{"formula": "Tl₂MoI₂Cl₄", "sg": "C2/m, No. 12", "xc": "r2SCAN+U+rVV10", "distance to the convex hull [meV/atom]": 72, "density [g/cm^3]": 5.46, "formation enthalpy with spin-orbit coupling [eV/atom]": -0.902}
{"formula": "NdRe₂Fe₁₀", "sg": "Immm, No. 71", "xc": "r2SCAN", "E_form [eV/atom]": 0.07}
{"formula": "Pd₂Ag₅", "sg": "C2/m, No. 12", "case": "Cu incorporated on the Ag sublattice (Cu_Ag) (site 1 of 3), 1 of 20 replaced", "xc": "PET-OMat-S (machine-learned potential)", "ΔE_sub [eV]": 0.23}
{"formula": "Ag₂Al₂SeS₃", "sg": "C2, No. 5", "case": "S-on-Al antisite (S_Al), at the chemical potential limit most favorable to the defect", "xc": "r2SCAN with HSE06 band edges", "energy of defect formation with the Fermi level at the gap centre [eV]": 3.06}